DFT results

Task: estimate the PBEsol+DMFT result for La2PdNiSb2 (P-6m2, #187).
Answer: coefficient of the T-linear term in the electronic heat capacity 6.102 mJ/(mol K²)

Task: estimate the r2SCAN result for Ag4HgGe2S7 (Cc).
Answer: vibrational entropy at 50 K 120 J/(mol K), vibrational entropy at 100 K 239 J/(mol K), vibrational entropy at 200 K 419 J/(mol K), vibrational entropy at 298 K 542 J/(mol K), vibrational entropy at 600 K 776 J/(mol K) and vibrational entropy at 1000 K 951 J/(mol K)

Task: estimate the r²SCAN+rVV10 result for anti-Ruddlesden-Popper Ca4Sb2O.
Answer: vibrational entropy at 50 K 24.5 J/(mol K), vibrational entropy at 100 K 80.5 J/(mol K), vibrational entropy at 200 K 172.2 J/(mol K), vibrational entropy at 298 K 234.5 J/(mol K), vibrational entropy at 600 K 352.1 J/(mol K) and vibrational entropy at 1000 K 440.3 J/(mol K)

Q: What does r2SCAN give for CaNiSi2 (R-3m, #166)?
A: The E above hull is 12 meV/atom, the E_coh is 4.62 eV atom⁻¹, the DOS at EF is 0.27 per eV per atom, the bare linear specific-heat coefficient γb is 2.60 mJ/(mol K²) and the density is 3.70 g/cm^3.

Q: What does r2SCAN give for SrCaGa2Si2 (P6_3/mmc, #194)?
A: The E above hull is 0.0 meV/atom, the E_coh is 3.69 eV atom⁻¹, the DOS at EF is 0.41 per eV per atom, the bare linear specific-heat coefficient γb is 5.88 mJ/(mol K²) and the density is 3.95 g/cm^3.

Task: estimate the r²SCAN+rVV10 result for SrCaZnAs2 (Cmc2_1, #36).
Answer: vibrational entropy at 50 K 20.0 J/(mol K), vibrational entropy at 100 K 65.0 J/(mol K), vibrational entropy at 200 K 135.5 J/(mol K), vibrational entropy at 298 K 182.0 J/(mol K), vibrational entropy at 600 K 267.0 J/(mol K) and vibrational entropy at 1000 K 330.5 J/(mol K)

Q: What does r2SCAN give for Sr2LaMg (P4mm, #99)?
A: The E above hull is 62 meV/atom, the E_coh is 2.31 eV atom⁻¹, the DOS at EF is 0.78 per eV per atom, the bare linear specific-heat coefficient γb is 7.32 mJ/(mol K²) and the density is 3.25 g/cm^3.

Task: estimate the PBEsol+DMFT result for TiV2WN2 (Imm2, #44).
Answer: coefficient of the T-linear term in the electronic heat capacity 13.140 mJ/(mol K²)

Task: estimate the r2SCAN result for Ca2Au3Zn4Ga (P-4m2, #115).
Answer: E above hull 41 meV/atom, E_coh 2.81 eV atom⁻¹, DOS at EF 0.44 per eV per atom, bare linear specific-heat coefficient γb 10.4 mJ/(mol K²), density 8.48 g/cm^3 and DFT+SOC formation energy -0.512 eV atom⁻¹

Q: What does r²SCAN+U+rVV10 give for NH4FeBr3 (P1, #1)?
A: The Cv (T = 50 K) is 63.0 J/(mol K), the Cv (T = 100 K) is 110.7 J/(mol K), the Cv (T = 200 K) is 137.7 J/(mol K), the Cv (T = 298 K) is 144.9 J/(mol K), the Cv (T = 600 K) is 163.8 J/(mol K) and the Cv (T = 1000 K) is 183.6 J/(mol K).

Q: What does r²SCAN+rVV10 give for Ac3As2Se (Immm, #71)?
A: The E above hull is 0.0 meV/atom, the E_coh is 5.36 eV atom⁻¹, the DOS at EF is 0.29 per eV per atom, the bare linear specific-heat coefficient γb is 4.08 mJ/(mol K²), the density is 7.78 g/cm^3 and the DFT+SOC formation energy is -1.963 eV atom⁻¹.

Q: What does PBEsol+DMFT give for NbSn2SSe5 (P3m1, #156)?
A: The coefficient of the T-linear term in the electronic heat capacity is 8.919 mJ/(mol K²).

Q: What does r²SCAN+rVV10 give for α-Hg3S2Cl2?
A: The Cv (T = 50 K) is 81.9 J/(mol K), the Cv (T = 100 K) is 122.5 J/(mol K), the Cv (T = 200 K) is 155.4 J/(mol K), the Cv (T = 298 K) is 165.2 J/(mol K), the Cv (T = 600 K) is 172.2 J/(mol K) and the Cv (T = 1000 K) is 173.6 J/(mol K).

Task: estimate the PBEsol+DMFT result for V3Te2 (I4/mmm, #139).
Answer: coefficient of the T-linear term in the electronic heat capacity 11.775 mJ/(mol K²)

Task: estimate the PBEsol+DMFT result for Ni3Au (C2/m, #12).
Answer: coefficient of the T-linear term in the electronic heat capacity 85.00 mJ/(mol K²)

Task: estimate the PBEsol result for GeSi4C5 (I-4m2).
Answer: lowest zone-center optical phonon frequency (negative if imaginary) 183.5 1/cm, mean linear thermal expansivity at 300 K 2.410 ppm/K, Grüneisen γ(300 K) 0.695, isobaric heat capacity Cp at T = 300 K 143.0 J/(mol K) and entropy at 298.15 K 103.0 J/(mol K)

Q: What does r2SCAN give for ordered Hf0.5Ti0.5N (P4/mmm, #123)?
A: The heat capacity Cp at 300 K is 40.0 J/(mol K), the specific heat capacity at 300 K is 0.314 J/g·K and the electronic contribution to the heat capacity is 0.6 J/(mol K).

Task: estimate the r²SCAN+rVV10 result for CeAg3Br8 (R-3m, #166).
Answer: E above hull 22 meV/atom, E_coh 3.08 eV atom⁻¹, DOS at EF 0.68 per eV per atom, bare linear specific-heat coefficient γb 19.1 mJ/(mol K²) and density 5.28 g/cm^3

Q: What does PBEsol+DMFT give for Fe2CoMn3Ni2 (R3m, #160)?
A: The coefficient of the T-linear term in the electronic heat capacity is 60.960 mJ/(mol K²).

Task: estimate the r²SCAN, quasi-harmonic to first order, at constant pressure, with the electrons' part, if any result for Ti4SiN3 (P6_3/mmc, #194).
Answer: heat capacity at constant pressure at 300 K (r2SCAN) 157.6 J/(mol K)

Q: What does r2SCAN give for Ag2MgSiS4 (I-4)?
A: The Cv (T = 50 K) is 58.4 J/(mol K), the Cv (T = 100 K) is 104.0 J/(mol K), the Cv (T = 200 K) is 155.2 J/(mol K), the Cv (T = 298 K) is 175.2 J/(mol K), the Cv (T = 600 K) is 192.8 J/(mol K) and the Cv (T = 1000 K) is 196.8 J/(mol K).

Task: estimate the r2SCAN result for Sc3Pd4Ga (P4/mmm, #123).
Answer: E above hull 50 meV/atom, E_coh 4.77 eV atom⁻¹, DOS at EF 0.54 per eV per atom, bare linear specific-heat coefficient γb 10.16 mJ/(mol K²) and density 7.73 g/cm^3

Task: estimate the r2SCAN result for UOF4 (R3m, #160).
Answer: vibrational entropy at 50 K 30.0 J/(mol K), vibrational entropy at 100 K 69.0 J/(mol K), vibrational entropy at 200 K 133.8 J/(mol K), vibrational entropy at 298 K 180.6 J/(mol K), vibrational entropy at 600 K 274.8 J/(mol K) and vibrational entropy at 1000 K 348.6 J/(mol K)

Task: estimate the r²SCAN+U+rVV10 result for K5V3Br12 (P-62m, #189).
Answer: E above hull 8 meV/atom, DOS at EF 0.41 per eV per atom, bare linear specific-heat coefficient γb 19.2 mJ/(mol K²) and density 3.66 g/cm^3